Computed values

sodium neptunium chloride NaNp2Cl8 (C2/m) by r2SCAN+U -> distance to the convex hull 48 meV atom⁻¹, mass density 3.97 g/cc
magnesium manganese sulfide MgMnS2 (R3m) by r²SCAN -> distance to the convex hull 27 meV atom⁻¹, cohesion energy 4.08 eV/atom, mass density 2.69 g/cc
layered perovskite Sr2Nb2O7 (Cmc21) by r²SCAN -> distance to the convex hull 0.0 meV atom⁻¹, cohesion energy 6.50 eV/atom, mass density 5.15 g/cc [experiment: density = 5.206 g/cm³ (from XRD lattice parameters)]
rubidium potassium rhodium chloride RbK2RhCl6 (Pmmn) by r2SCAN+rVV10 -> distance to the convex hull 66 meV atom⁻¹, cohesion energy 3.36 eV/atom, mass density 2.57 g/cc
TlPu2I6 (P-31m) by r2SCAN+U -> distance to the convex hull 0.0 meV atom⁻¹, mass density 5.60 g/cc
manganese gallium plutonium oxide MnGa2PuO8 (Cmmm) by r²SCAN -> distance to the convex hull 96 meV atom⁻¹, cohesion energy 5.08 eV/atom, mass density 7.29 g/cc, heat of formation with spin-orbit effects included -2.215 eV/atom
ScCrO3 (P213) by r2SCAN+U -> distance to the convex hull 87 meV atom⁻¹, mass density 4.46 g/cc
radtkeite (Hg3S2ICl) by r2SCAN+rVV10 -> distance to the convex hull 17 meV atom⁻¹, cohesion energy 2.00 eV/atom, mass density 6.98 g/cc, heat of formation with spin-orbit effects included -0.410 eV/atom [experiment: density = 7.13 g/cm³ (monoclinic, calculated from X-ray cell)]
lithium silver palladium fluoride LiAgPd2F8 (Cmmm) by r²SCAN -> distance to the convex hull 46 meV atom⁻¹, cohesion energy 3.35 eV/atom, mass density 5.05 g/cc
calcium iron oxide Ca4FeO5 (C2/m) by r2SCAN+U -> distance to the convex hull 36 meV atom⁻¹, mass density 3.77 g/cc
potassium copper titanium bromide KCuTiBr6 (C2) by r2SCAN+rVV10 -> distance to the convex hull 55 meV atom⁻¹, cohesion energy 3.33 eV/atom, mass density 3.83 g/cc
BaVF6 (P-1) by r2SCAN+U -> distance to the convex hull 0.0 meV atom⁻¹, mass density 4.52 g/cc
ZnUO4 (Cmmm) by r²SCAN -> distance to the convex hull 0.0 meV atom⁻¹, cohesion energy 5.76 eV/atom, mass density 8.13 g/cc, heat of formation with spin-orbit effects included -2.746 eV/atom
thallium thorium uranium oxide Tl2ThU3O12 (R-3m) by r²SCAN -> distance to the convex hull 77 meV atom⁻¹, cohesion energy 6.34 eV/atom, mass density 6.90 g/cc, heat of formation with spin-orbit effects included -2.994 eV/atom
C42H22N8O2 (C2) by r2SCAN+rVV10 -> distance to the convex hull 305 meV atom⁻¹, cohesion energy 5.58 eV/atom, mass density 1.40 g/cc
ErHBr2 (R3m) by r2SCAN+rVV10 (remark: 4f levels left out) -> distance to the convex hull 0.0 meV atom⁻¹, mass density 6.37 g/cc